DFT results

Formula & Symmetry & Case & Functional & Remark & Result \\
\hline
NbO2 & Immm & element: Ca & the filling of voids (a learned potential's choice of filling) & - & Ca atoms taken up per formula unit 0.17 \\
a-Pb$_{16.6}$Ge$_{9.9}$Bi$_{8.3}$Nb$_{4.7}$O$_{60.6}$ & - & - & r2SCAN+rVV10 & a learned potential made the glass & mean Born charge (Bi) 3.86 e; mean Born charge (Ge) 3.53 e; mean Born charge (Nb) 5.42 e; mean Born charge (O) -2.34 e; mean Born charge (Pb) 3.03 e \\